DFT results

With r2SCAN meta-GGA, we obtain for Ge1 La1 Sb1 in No. 63 a unit-cell volume of 328.8 Å³ and a number of formula units Z of 4.